Computed values

Crystal & Space group & Theory & Result \\
\hline
Ti4NiAl & I422 & MACE-MPA-0 (machine-learned potential) & unit cell volume 189.6 Å³; number of formula units Z 2; volume per atom 15.80 Å³ \\
orthorhombic GdZr$_{2}$F$_{11}$ & Ibam, No. 72 & r2SCAN & unit cell volume 832.2 Å³; number of formula units Z 4 \\